r²SCAN gives Ti4Au2In5 (P2/m) a volume of 19.6 Å³/atom.